Simulation summary

According to WC, B2 VRu [Pm-3m] has an electronic DOS in a window of about ±0.4 eV centered on the Fermi energy of 1.678 states/eV per atom. At the r2SCAN with HSE06 band edges level, Mn on Ca's site in SrCa3Ge2 [Pmc21] (site 2a at 0 0.33 0.37) shows a number of unpaired electrons in the 0 charge state of 5. According to r²SCAN, Ba5Au2O8 [I4/mmm] has a root-mean-square displacement of Ba along one axis at 298 K of 0.102 Å, a root-mean-square displacement of Au along one axis at 298 K of 0.075 Å and a root-mean-square displacement of O along one axis at 298 K of 0.096 Å. According to r²SCAN, NpAm₆O₁₂ [R-3] has an effective density of states in the valence band at 300 K of 5.6e+20 cm^-3, an E(VB) − E(VB−1) in the spin channel of the valence-band maximum of 0.02 eV and an absolute VBM↑–VBM↓ separation of 2.85 eV. According to r²SCAN, Fe₂CoAl [P4mm] has a reflectance at 450 nm of 55 %, a reflectance at 550 nm of 56 %, a reflectance at 633 nm of 56 % and a reflectance at 650 nm of 55 %. At the r²SCAN level, VRuP2 [Pmc21] shows a ρ × λ (worst axis) of 47.5 ×10⁻¹⁶ Ω m². At the r²SCAN level, Co₂NiRh [Pmma] shows a 3d-projected electron count per Co site in the occupied bands of 7.7, an EF-referenced center of mass of the occupied Co 3d partial DOS of -2.93 eV, a 3d-projected electron count per Ni site in the occupied bands of 8.8, an EF-referenced center of mass of the occupied Ni 3d partial DOS of -2.20 eV, a 4d-projected electron count per Rh site in the occupied bands of 8.4 and an EF-referenced center of mass of the occupied Rh 4d partial DOS of -3.10 eV. At the r²SCAN level, W₂Mo₉ [C2/m] shows a Fermi-level density of states of 0.52 per eV per atom. According to r2SCAN+rVV10, Ba₂GaAsN [P2₁/m] has an average volume of barium atoms by Bader partitioning of 28.3 Å^3, an average volume of gallium atoms by Bader partitioning of 18.7 Å^3, an average volume of arsenic atoms by Bader partitioning of 36.4 Å^3 and an average volume of nitrogen atoms by Bader partitioning of 18.1 Å^3. According to HSE, In₇PAs₆ [R3m] (-1% uniaxial strain along [11-20]) has a computed direct band gap of 0.447 eV, an E(ε) − E(0) of 0.747 meV per atom and a uniaxial stress (+ tensile, − compressive) of -0.852 GPa. According to r2SCAN+U, Ba₃FeTa₂O₉ [C2/m] has a nearest-neighbour bond length d(Ta–O) of 1.92 Å, a nearest-neighbour bond length d(Fe–O) of 2.14 Å and a nearest-neighbour bond length d(Ba–O) of 2.87 Å. According to HSE06+BSE, silver aluminum sulfide (AgAlS₂) [P3m1] (-2.4% biaxial strain in the (11-20) plane, other dimensions held) has a 589 nm refractive index with excitonic contributions included of 2.975. When unstrained AgAlS2 (chalcopyrite, I-42d) is measured, the refractive index is 2.3. At the GGA-PBEsol level, Sr2PbTiO6 [P4mm] shows an average electron effective mass of 0.30 m0. According to r²SCAN, Sc₄Ru₂RhGa [R-3m] has a K0 of 135 GPa. According to r2SCAN+rVV10 with HSE06 band edges, a Si monovacancy in Si₂Se [Cmcm] (site 4c at 0 0.6 0.25, in the growth that favours it most) has a formation energy with the Fermi level at midgap of 2.32 eV. At the r²SCAN level, Cu₂Au₆Ga [P4₂/mnm] shows a principal component of the electric field gradient at the copper site of -0.72 ×10²¹ V/m², a quadrupole asymmetry parameter for copper of 0.12, a Cu quadrupolar coupling constant CQ (absolute value) of 3.83 MHz, a highest nuclear quadrupole resonance frequency of copper of 1.92 MHz, a principal component of the electric field gradient at the gallium site of 2.77 ×10²¹ V/m² and a quadrupole asymmetry parameter for gallium of 0.08. At the r²SCAN level, ScRh₆Ga₅ [Cmmm] shows an ε2 at 0.5 eV excluding the intraband (Drude) term of 20, an ε2 at 0.75 eV excluding the intraband (Drude) term of 25, an ε2 at 1 eV excluding the intraband (Drude) term of 23, an ε2 at 1.25 eV excluding the intraband (Drude) term of 22, an ε2 at 1.5 eV excluding the intraband (Drude) term of 19 and an ε2 at 2 eV excluding the intraband (Drude) term of 15. At the r2SCAN+rVV10 level, Cs3SbSe3 [P213] shows a mean Cs on-site force constant of 27 N/m, a mean Sb on-site force constant of 150 N/m and a mean Se on-site force constant of 70 N/m. At the r2SCAN+rVV10 level, Pnma Cr3C(010) on P42/mnm GeO2(101) (remark: this method failed a lab check: work of separation) shows a work of separation W_sep of 5.07 J m⁻². According to r²SCAN, TaPdPt₆ [P4/mmm] has a modulus of rigidity (G) of 95.4 GPa, an elastic modulus of 256 GPa, a Poisson ratio of 0.34, a density of 19.7 g/cm^3, a bulk modulus B of 264 GPa and a universal anisotropy index A^U of 0.44. At the r2SCAN+U level, cubic quadruple perovskite PbMn₇O₁₂ shows a spontaneous magnetization of 1.52 T and a spin polarisation P(EF) of 100 %. According to r²SCAN, CaMg3 [P63/mmc] has an abs. cross section per particle volume (small sphere in water, 400–700 nm) of 23 μm²/μm³ and an abs. cross section per particle volume (small sphere in water, 700–1350 nm) of 2.3 μm²/μm³. At the r2SCAN with HSE06 band edges level, a F-on-S substitution in AgCuCdSiS₄ [I-4] shows a number of unpaired electrons in the +1 charge state of 0.00, a number of unpaired electrons in the 0 charge state of 1 and a number of unpaired electrons in the -1 charge state of 0.00. According to r²SCAN, SrPdSbO₆ [P312] has a Curie temp. of 122 K, a magnetic ordering temperature in the mean-field approximation of 165 K, a paramagnetic Curie–Weiss temperature of 165 K and a width of the magnon spectrum of 131 meV.